Simulation summary

[DFT (PBEsol)] SrAsP₂ (P-1) (remark: doubtful): average ε∞ = 12.80, polarization-averaged long-wavelength refractive index = 3.577
[r2SCAN+U+rVV10] KMnSnI5 (C2/c): magnetic moment = 0.00 μB per atom
[r2SCAN meta-GGA] TlDy₂ (Pmmn): wavelength of the reflectance dip = 400 nm, minimum reflectance of the dip = 40 %
[r2SCAN meta-GGA] InZnHfMg (Pmmm): Vzz at the Mg nucleus = 1.49 ×10²¹ V/m², EFG asymmetry parameter η at the Mg site = 0.12, absolute value of eQV_zz/h at the magnesium nucleus = 7.19 MHz, highest ν_NQR(Mg) = 2.15 MHz, Vzz at the Hf nucleus = -4.02 ×10²¹ V/m², EFG asymmetry parameter η at the Hf site = 0.89
[r2SCAN meta-GGA] Ir₂VYSb₂ (Pmn2₁): a-axis hole effective mass = 0.57 mₑ, c-axis hole mass mh,c = 0.99 mₑ, effective hole mass parallel to b = 17 mₑ
[r2SCAN+rVV10] TaV2Te6 (C2/m) (remark: metallic, and in good metals electrons carry most of the heat): Pugh's ductility index (B/G) = 1.62, longitudinal sound velocity vL = 2.94 km s⁻¹, vt = 1.71 km s⁻¹, Debye sound velocity vD = 1.90 km s⁻¹, TD = 190 K, κph,min = 0.40 W/m-K
[HSE06 hybrid DFT] Dy₄Na₅Si₄O₁₆F (I-4) (remark: 4f levels left out): calculated VBM–CBM gap = 6.66 eV
[r2SCAN meta-GGA] InRu2O6 (P-3m1): DOS at EF = 0.31 per eV per atom
[LAK] CrClBr2 (C2/m) (remark: doubtful: it includes the strain energy of another functional's geometry): ΔHf = -1.37 eV per atom
[HSE06+SOC] 2H-tungsten disulphide, holes: absolute Seebeck coefficient S(T = 600 K) at doping level N = 1e+18 cm⁻³ = 519 uV/K, absolute Seebeck coefficient S(T = 600 K) at doping level N = 1e+19 cm⁻³ = 323 uV/K, absolute Seebeck coefficient S(T = 600 K) at doping level N = 1e+20 cm⁻³ = 149 uV/K, absolute Seebeck coefficient S(T = 600 K) at doping level N = 1e+21 cm⁻³ = 60 uV/K
[r2SCAN+U] CaTi2O4 (Pmmn): shear modulus = 64.5 GPa, E = 165 GPa, negative ratio of transverse to axial strain = 0.28, crystal density = 3.79 g cm⁻³, modulus of hydrostatic compression = 125 GPa, universal elastic anisotropy index = 0.90
[r2SCAN with HSE06 band edges] ordered ZnSe₀.₇₅S₀.₂₅ (R3m), substitutional lithium impurity at the zinc site (Li_{Zn}), 3a site at (0, 0, 0.74): ε(0/-) − Ev = 0.11 eV, Ec − ε(0/-) = 2.36 eV